Computed values

## In3S4 (R-3m)
r²SCAN, for the best-conducting or the mean polarisation results
photon energy at which the interband ε2 reaches 1 for the best-conducting or the mean polarization: 2.45 eV
first plasmon energy Ep (best-conducting or mean polarisation): 1.43 eV

## Ta4N5 (I4/m, no. 87)
r²SCAN+rVV10, for the best-conducting or the mean polarisation results
photon energy at which the interband ε2 reaches 1 for the best-conducting or the mean polarization: 0.82 eV
first plasmon energy Ep (best-conducting or mean polarisation): 3.04 eV